Within DFT (LDA), tetragonal Al2SrS4 (space group I422) is found to have a conventional cell volume of 308.5 Å³ and a number of formula units Z of 2.
zinc-blende AlP was studied in GFN1-xTB (tight binding), where its cell volume V equals 172.0 Å³ and its number of formula units Z equals 4.
Within SevenNet-0 (machine-learned potential), KTlTiF6 (space group P3m1) is found to have a conventional cell volume (9 atoms) of 150.2 Å³.
trigonal MoTa2Te2S4 (space group P3m1) was studied in r²SCAN+rVV10, where its unit cell volume equals 198.3 Å³ and its number of atoms in the cell equals 9.
Within DFT-PBEsol, monoclinic Zn3PbTeSeS2 (space group Pm) is found to have a volume of the unit cell of 196.3 Å³ and a number of atoms in the cell of 8.
Within EAM (force field), tetragonal Ag2Au5Mg (space group I4/mmm) is found to have a unit-cell volume of 274.7 Å³, a number of atoms in the cell of 16 and a volume per atom of 17.17 Å³.
cubic ZnIrTiMg (space group F-43m) was studied in DFT-r2SCAN, where its volume of the unit cell (16 atoms) equals 241.7 Å³.
monoclinic CsHSe (space group P21/m) was studied in DFT-r2SCAN, where its cell volume V (6 atoms) equals 205.8 Å³.